DFT results

Compound & Space group & System & Functional & Remark & Result & experimental value \\
\hline
NaBeAs & P63/mmc & electron carriers & r²SCAN+SOC & - & Seebeck coefficient at 300 K (doping 1e+18 per cm³) -601 μV/K; Seebeck coefficient at 300 K (doping 1e+19 per cm³) -404 μV/K; Seebeck coefficient at 300 K (doping 1e+20 per cm³) -214 μV/K; Seebeck coefficient at 300 K (doping 1e+21 per cm³) -78 μV/K & - \\
Ba2In2O5 & Pbam & (010) surface & r2SCAN & - & surface ionization energy 4.80 eV & - \\
holmium nitride (100) [Fm-3m] grown on silicon(100) [Fd-3m] & - & - & r²SCAN+rVV10 with HSE06 band edges & 4f levels left out & valence offset (film less substrate) -0.638 eV; conduction offset (film less substrate) -0.925 eV & - \\
Ca2ZnSi3 & Imm2 & - & r2SCAN & - & colour CIELAB (L*) 68; colour CIELAB (a*) 2; colour CIELAB (b*) -4; colour CIELAB (C*) 5 & - \\
Nb2Si3Te & P4mm & - & r2SCAN & - & bulk modulus 141 GPa & - \\
2H-SiC & P63mc & - & r2SCAN & - & formation energy -0.29 eV/atom & SiC (phase not stated): formation enthalpy = -65.3 kJ/mol (298 K) \\
CsYMnS3 & Cmcm & - & r²SCAN+rVV10 & - & electrons per atom (filled shells, Cs 5p) 6.0; band centre from the valence band top (filled shells, Cs 5p) -7.97 eV; electrons per atom (filled shells, Y 4d) 1.8; electrons per atom (filled shells, Mn 3d) 5.4; band centre from the valence band top (filled shells, Mn 3d) -2.40 eV; electrons per atom (filled shells, S 3p) 4.9 & - \\
MnGa4 & Im-3m & at 4 GPa & WC & - & magnetic moment 0.00 μB/atom & - \\
Er5Si3 & P63/mcm & - & r2SCAN & - & phonon energy below which half of the resistivity at 77 K lies 8.1 meV & - \\
Zn2Si2AsP3 & C2 & carbon atom occupying an arsenic lattice site, growth conditions giving the lowest defect formation energy & r²SCAN with HSE06 band edges & - & formation energy with Fermi level in mid gap 1.68 eV & - \\
P6/mmm TaB2(0001) on P63/mmc Ti2GaC(0001) & - & - & r²SCAN+rVV10 & - & work of separation 7.55 J/m²; shortest distance across 2.36 Å; contact potential 1.49 eV & - \\
Rh2GeSb & P21/m & - & r2SCAN & - & interband ε2 (0.5 eV) 7.7; interband ε2 (0.75 eV) 12; interband ε2 (1 eV) 20; interband ε2 (1.25 eV) 26; interband ε2 (1.5 eV) 22; interband ε2 (2 eV) 23 & - \\
rhombohedral Al4C3 & R-3m & +1.8% shear strain between [0001] and [11-20] & HSE06 & - & lowest optical phonon at the zone centre (negative if imaginary) 175.6 cm⁻¹ & - \\
Y6PtIn2 & P-62m & - & r2SCAN & - & elastic constant (C11) 88.7 GPa; elastic constant (C12) 48.7 GPa; elastic constant (C13) 43.0 GPa; elastic constant (C33) 90.5 GPa; elastic constant (C44) 40.5 GPa & - \\
Sc4Rh5Ga & P4/mmm & - & r2SCAN & - & states at the Fermi level 0.24 per eV per atom & - \\
LiMgPO4 (lithium magnesium phosphate) & Pnma & - & r2SCAN & - & highest phonon frequency 1191 cm-1; highest longitudinal phonon frequency at gamma 1191 cm-1; mean phonon frequency 485 cm-1; Debye temperature of the mean phonon frequency 931 K; widest phonon gap 276 cm-1; zero point energy 90.3 meV/atom & - \\